Computed values

| crystal | system | theory | change of net moment [μB] |
|---|---|---|---|
| orthorhombic zirconium(IV) molybdate | neutral missing Mo atom (VMo), 2a site (0, 0.55, 0.68), Mo-rich conditions | DFT-r2SCAN | 0.0 |